Calculated properties

anatase TiO2 (I41/amd), interstitial Ag; HSE06 (remark: further charges may be stable); transition level above valence band (+3/+2) 1.69 eV; transition level below conduction band (+3/+2) 1.98 eV; transition level above valence band (+2/+1) 1.96 eV; transition level below conduction band (+2/+1) 1.71 eV